crystal & symmetry & method & remark & total spin moment per formula unit [μB] \\
\hline
arsenopyrite-type RuSbS & - & r2SCAN meta-GGA & - & 0.00 \\
CuCd$_5$O$_6$ & P31m, trigonal & DFT (PBEsol) & another spin order may be lower & 1.01 \\